monoclinic BaCuN in C2/c, hole carriers / r²SCAN with spin–orbit coupling (remark: The undoped crystal's own electrons and holes change the coefficient by 10 μV/K or more up to 10²⁰ per cm³ at 300 K, up to 10²⁰ at 600 K and up to 10²¹ at 900 K, and the second set's often at heavier doping and lower temperature too. Those values, of which some even have their sign reversed, hang on the gap, and on giving electrons and holes the same relaxation time. r2SCAN can close a real gap. HSE06 gives these bands a gap of 0.55 eV) / (S²σ/τ)_max at room temperature subject to abs(S) ≥ 100 μV/K: 3.0 ×10¹⁰ W/(m K² s) / (S²σ/τ)_max at T = 600 K subject to abs(S) ≥ 100 μV/K: 8.3 ×10¹⁰ W/(m K² s)
rhombohedral BiSiTe3 in R-3, hole carriers / r²SCAN with spin–orbit coupling (remark: The undoped crystal's own electrons and holes change the coefficient by 10 μV/K or more up to 10¹⁹ per cm³ at 600 K and up to 10¹⁹ at 900 K, and the second set's often at heavier doping and lower temperature too. Those values, of which some even have their sign reversed, hang on the gap, and on giving electrons and holes the same relaxation time. r2SCAN usually makes a gap too narrow. HSE06 gives these bands a gap of 0.39 eV) / peak τ-scaled power factor σS²/τ at room temperature: 5.4 ×10¹⁰ W/(m K² s) / peak τ-scaled power factor σS²/τ at 600 K: 17 ×10¹⁰ W/(m K² s) / peak τ-scaled power factor σS²/τ at 900 K: 27 ×10¹⁰ W/(m K² s)
orthorhombic TlAlCl4 in Pnma, hole carriers / r²SCAN with spin–orbit coupling / peak τ-scaled power factor σS²/τ at room temperature: 10 ×10¹⁰ W/(m K² s) / peak τ-scaled power factor σS²/τ at 600 K: 15 ×10¹⁰ W/(m K² s) / peak τ-scaled power factor σS²/τ at 900 K: 16 ×10¹⁰ W/(m K² s)
orthorhombic ZnGaSnSb3 in Imm2, hole carriers / r²SCAN with spin–orbit coupling (remark: The undoped crystal's own electrons and holes change the coefficient by 10 μV/K or more up to 10¹⁹ per cm³ at 300 K, up to 10²⁰ at 600 K and up to 10²⁰ at 900 K, and the second set's often at heavier doping and lower temperature too. Those values, of which some even have their sign reversed, hang on the gap, and on giving electrons and holes the same relaxation time. r2SCAN can close a real gap) / (S²σ/τ)_max at room temperature subject to abs(S) ≥ 100 μV/K: 3.4 ×10¹⁰ W/(m K² s) / (S²σ/τ)_max at T = 600 K subject to abs(S) ≥ 100 μV/K: 14 ×10¹⁰ W/(m K² s) / (S²σ/τ)_max at T = 900 K subject to abs(S) ≥ 100 μV/K: 30 ×10¹⁰ W/(m K² s)
anosovite-type Ta3N5, mobile electrons / HSE06 with spin–orbit coupling / peak τ-scaled power factor σS²/τ at room temperature: 7.3 ×10¹⁰ W/(m K² s) / peak τ-scaled power factor σS²/τ at 600 K: 22 ×10¹⁰ W/(m K² s) / peak τ-scaled power factor σS²/τ at 900 K: 44 ×10¹⁰ W/(m K² s)
Ca2NH in Fd-3m, electrons / r²SCAN with spin–orbit coupling / peak τ-scaled power factor σS²/τ at room temperature: 6.5 ×10¹⁰ W/(m K² s) / peak τ-scaled power factor σS²/τ at 600 K: 19 ×10¹⁰ W/(m K² s) / peak τ-scaled power factor σS²/τ at 900 K: 31 ×10¹⁰ W/(m K² s)
In6WO12 in R-3, electrons / r²SCAN with spin–orbit coupling / peak τ-scaled power factor σS²/τ at room temperature: 2.1 ×10¹⁰ W/(m K² s) / peak τ-scaled power factor σS²/τ at 600 K: 5.8 ×10¹⁰ W/(m K² s) / peak τ-scaled power factor σS²/τ at 900 K: 9.6 ×10¹⁰ W/(m K² s)
tetragonal Sc2SiO5 in I41/amd, mobile electrons / r²SCAN with spin–orbit coupling / peak τ-scaled power factor σS²/τ at room temperature: 3.7 ×10¹⁰ W/(m K² s) / peak τ-scaled power factor σS²/τ at 600 K: 10 ×10¹⁰ W/(m K² s) / peak τ-scaled power factor σS²/τ at 900 K: 18 ×10¹⁰ W/(m K² s)
Cs2LiPO4 in Cmc21, electrons / HSE06 with spin–orbit coupling / peak τ-scaled power factor σS²/τ at room temperature: 2.8 ×10¹⁰ W/(m K² s) / peak τ-scaled power factor σS²/τ at 600 K: 7.5 ×10¹⁰ W/(m K² s) / peak τ-scaled power factor σS²/τ at 900 K: 13 ×10¹⁰ W/(m K² s)
trigonal CaMg2P2 in P-3m1, mobile electrons / r²SCAN with spin–orbit coupling / peak τ-scaled power factor σS²/τ at room temperature: 19 ×10¹⁰ W/(m K² s) / peak τ-scaled power factor σS²/τ at 600 K: 48 ×10¹⁰ W/(m K² s) / peak τ-scaled power factor σS²/τ at 900 K: 79 ×10¹⁰ W/(m K² s)
orthorhombic Cs2ZrSe3 in Cmcm, hole carriers / r²SCAN with spin–orbit coupling / peak τ-scaled power factor σS²/τ at room temperature: 16 ×10¹⁰ W/(m K² s) / peak τ-scaled power factor σS²/τ at 600 K: 31 ×10¹⁰ W/(m K² s) / peak τ-scaled power factor σS²/τ at 900 K: 40 ×10¹⁰ W/(m K² s)
cubic SrSnF6 in Fm-3m, hole carriers / HSE06 with spin–orbit coupling (remark: The holes are so heavy that they may hop rather than move in bands, which the calculation assumes) / peak τ-scaled power factor σS²/τ at room temperature: 21 ×10¹⁰ W/(m K² s) / peak τ-scaled power factor σS²/τ at 600 K: 22 ×10¹⁰ W/(m K² s) / peak τ-scaled power factor σS²/τ at 900 K: 19 ×10¹⁰ W/(m K² s)
orthorhombic ThSe2 in Pnma, mobile electrons / r²SCAN with spin–orbit coupling (remark: The undoped crystal's own electrons and holes change the coefficient by 10 μV/K or more up to 10¹⁸ per cm³ at 900 K, and the second set's often at heavier doping and lower temperature too. Those values hang on the gap, and on giving electrons and holes the same relaxation time. r2SCAN usually makes a gap too narrow. HSE06 gives these bands a gap of 1.03 eV) / peak τ-scaled power factor σS²/τ at room temperature: 3.8 ×10¹⁰ W/(m K² s) / peak τ-scaled power factor σS²/τ at 600 K: 9.7 ×10¹⁰ W/(m K² s) / peak τ-scaled power factor σS²/τ at 900 K: 16 ×10¹⁰ W/(m K² s)
rhombohedral BiGa3(BO3)4 in R32, mobile electrons / r²SCAN with spin–orbit coupling / peak τ-scaled power factor σS²/τ at room temperature: 12 ×10¹⁰ W/(m K² s) / peak τ-scaled power factor σS²/τ at 600 K: 17 ×10¹⁰ W/(m K² s) / peak τ-scaled power factor σS²/τ at 900 K: 17 ×10¹⁰ W/(m K² s)
KBiP2S6 in P21, electrons / r²SCAN with spin–orbit coupling / peak τ-scaled power factor σS²/τ at room temperature: 5.7 ×10¹⁰ W/(m K² s) / peak τ-scaled power factor σS²/τ at 600 K: 8.4 ×10¹⁰ W/(m K² s) / peak τ-scaled power factor σS²/τ at 900 K: 9.0 ×10¹⁰ W/(m K² s)
hexagonal YAgO2 in P63/mmc, mobile electrons / r²SCAN with spin–orbit coupling / peak τ-scaled power factor σS²/τ at room temperature: 3.7 ×10¹⁰ W/(m K² s) / peak τ-scaled power factor σS²/τ at 600 K: 9.7 ×10¹⁰ W/(m K² s)
orthorhombic KBePO4 in Pna21, hole carriers / r²SCAN with spin–orbit coupling / peak τ-scaled power factor σS²/τ at room temperature: 8.0 ×10¹⁰ W/(m K² s) / peak τ-scaled power factor σS²/τ at 600 K: 13 ×10¹⁰ W/(m K² s) / peak τ-scaled power factor σS²/τ at 900 K: 15 ×10¹⁰ W/(m K² s)
tetragonal MgBeS2 in I-42d, mobile electrons / r²SCAN with spin–orbit coupling / (S²σ/τ)_max at room temperature subject to abs(S) ≥ 100 μV/K: 2.7 ×10¹⁰ W/(m K² s) / (S²σ/τ)_max at T = 600 K subject to abs(S) ≥ 100 μV/K: 7.6 ×10¹⁰ W/(m K² s) / (S²σ/τ)_max at T = 900 K subject to abs(S) ≥ 100 μV/K: 22 ×10¹⁰ W/(m K² s)
CuSn2As3 in Cc, holes / r²SCAN with spin–orbit coupling (remark: The undoped crystal's own electrons and holes change the coefficient by 10 μV/K or more up to 10¹⁹ per cm³ at 300 K, up to 10²⁰ at 600 K and up to 10²⁰ at 900 K, and the second set's often at heavier doping and lower temperature too. Those values, of which some even have their sign reversed, hang on the overlap, and on giving electrons and holes the same relaxation time. r2SCAN can close a real gap) / peak τ-scaled power factor σS²/τ at room temperature: 7.7 ×10¹⁰ W/(m K² s) / peak τ-scaled power factor σS²/τ at 600 K: 26 ×10¹⁰ W/(m K² s) / peak τ-scaled power factor σS²/τ at 900 K: 44 ×10¹⁰ W/(m K² s)
fluoro-tremolite Ca2Mg5Si8O22F2, hole carriers / r²SCAN with spin–orbit coupling / peak τ-scaled power factor σS²/τ at room temperature: 7.1 ×10¹⁰ W/(m K² s) / peak τ-scaled power factor σS²/τ at 600 K: 8.8 ×10¹⁰ W/(m K² s) / peak τ-scaled power factor σS²/τ at 900 K: 9.5 ×10¹⁰ W/(m K² s)
triclinic Ca4TiN4 in P-1, hole carriers / HSE06 with spin–orbit coupling / peak τ-scaled power factor σS²/τ at room temperature: 8.9 ×10¹⁰ W/(m K² s)
cubic HoRh3C in Pm-3m, mobile electrons / HSE06 / peak τ-scaled power factor σS²/τ at room temperature: 1.4 ×10¹⁰ W/(m K² s) / peak τ-scaled power factor σS²/τ at 600 K: 4.2 ×10¹⁰ W/(m K² s) / peak τ-scaled power factor σS²/τ at 900 K: 3.5 ×10¹⁰ W/(m K² s)
beta-BBO (BaB2O4), hole carriers / r²SCAN with spin–orbit coupling (remark: The holes are so heavy that they may hop rather than move in bands, which the calculation assumes) / peak τ-scaled power factor σS²/τ at room temperature: 4.9 ×10¹⁰ W/(m K² s) / peak τ-scaled power factor σS²/τ at 600 K: 3.8 ×10¹⁰ W/(m K² s) / peak τ-scaled power factor σS²/τ at 900 K: 3.3 ×10¹⁰ W/(m K² s)
monoclinic AlWO4 in C2/m, hole carriers / HSE06 with spin–orbit coupling (remark: The holes are so heavy that they may hop rather than move in bands, which the calculation assumes) / peak τ-scaled power factor σS²/τ at room temperature: 12 ×10¹⁰ W/(m K² s) / peak τ-scaled power factor σS²/τ at 600 K: 9.0 ×10¹⁰ W/(m K² s) / peak τ-scaled power factor σS²/τ at 900 K: 6.8 ×10¹⁰ W/(m K² s)
M'-YTaO4, hole carriers / r²SCAN with spin–orbit coupling / peak τ-scaled power factor σS²/τ at room temperature: 7.2 ×10¹⁰ W/(m K² s) / peak τ-scaled power factor σS²/τ at 600 K: 22 ×10¹⁰ W/(m K² s) / peak τ-scaled power factor σS²/τ at 900 K: 34 ×10¹⁰ W/(m K² s)
monoclinic SrBeF4 in P21/c, mobile electrons / r²SCAN with spin–orbit coupling / peak τ-scaled power factor σS²/τ at room temperature: 3.1 ×10¹⁰ W/(m K² s) / peak τ-scaled power factor σS²/τ at 600 K: 8.6 ×10¹⁰ W/(m K² s) / peak τ-scaled power factor σS²/τ at 900 K: 16 ×10¹⁰ W/(m K² s)
rock-salt YN in Fm-3m, holes / r²SCAN with spin–orbit coupling (remark: The undoped crystal's own electrons and holes change the coefficient by 10 μV/K or more up to 10¹⁸ per cm³ at 600 K and up to 10¹⁹ at 900 K, and the second set's often at heavier doping and lower temperature too. Those values, of which some even have their sign reversed, hang on the gap, and on giving electrons and holes the same relaxation time. r2SCAN usually makes a gap too narrow. HSE06 gives these bands a gap of 1.07 eV) / (S²σ/τ)_max at T = 600 K subject to abs(S) ≥ 100 μV/K: 41 ×10¹⁰ W/(m K² s)
orthorhombic Sr2CeO4 in Pbam, mobile electrons / r²SCAN with spin–orbit coupling (remark: The electrons are so heavy that they may hop rather than move in bands, which the calculation assumes) / peak τ-scaled power factor σS²/τ at room temperature: 3.7 ×10¹⁰ W/(m K² s) / peak τ-scaled power factor σS²/τ at 600 K: 2.6 ×10¹⁰ W/(m K² s) / peak τ-scaled power factor σS²/τ at 900 K: 2.4 ×10¹⁰ W/(m K² s)
monoclinic Ag2CdSiSe3S in Cm, hole carriers / HSE06 with spin–orbit coupling / peak τ-scaled power factor σS²/τ at room temperature: 9.7 ×10¹⁰ W/(m K² s) / peak τ-scaled power factor σS²/τ at 600 K: 28 ×10¹⁰ W/(m K² s) / peak τ-scaled power factor σS²/τ at 900 K: 43 ×10¹⁰ W/(m K² s)
Ca3Cu2Zn2P4 in P-3m1, electrons / r²SCAN with spin–orbit coupling (remark: The undoped crystal's own electrons and holes change the coefficient by 10 μV/K or more up to 10¹⁹ per cm³ at 300 K, up to 10²⁰ at 600 K and up to 10²⁰ at 900 K, and the second set's often at heavier doping and lower temperature too. Those values, of which some even have their sign reversed, hang on the gap, and on giving electrons and holes the same relaxation time. r2SCAN usually makes a gap too narrow. HSE06 gives these bands a gap of 0.64 eV) / peak τ-scaled power factor σS²/τ at room temperature: 11 ×10¹⁰ W/(m K² s) / peak τ-scaled power factor σS²/τ at 600 K: 36 ×10¹⁰ W/(m K² s) / peak τ-scaled power factor σS²/τ at 900 K: 66 ×10¹⁰ W/(m K² s)
triclinic Sr2P2TeO9 in P-1, mobile electrons / r²SCAN with spin–orbit coupling / peak τ-scaled power factor σS²/τ at room temperature: 6.9 ×10¹⁰ W/(m K² s) / peak τ-scaled power factor σS²/τ at 600 K: 12 ×10¹⁰ W/(m K² s) / peak τ-scaled power factor σS²/τ at 900 K: 15 ×10¹⁰ W/(m K² s)
orthorhombic antiperovskite Ca3GeO in Pnma, hole carriers / r²SCAN with spin–orbit coupling (remark: The undoped crystal's own electrons and holes change the coefficient by 10 μV/K or more up to 10¹⁸ per cm³ at 600 K and up to 10¹⁹ at 900 K, and the second set's often at heavier doping and lower temperature too. Those values hang on the gap, and on giving electrons and holes the same relaxation time. r2SCAN usually makes a gap too narrow. HSE06 gives these bands a gap of 0.65 eV) / peak τ-scaled power factor σS²/τ at 600 K: 19 ×10¹⁰ W/(m K² s) / peak τ-scaled power factor σS²/τ at 900 K: 37 ×10¹⁰ W/(m K² s)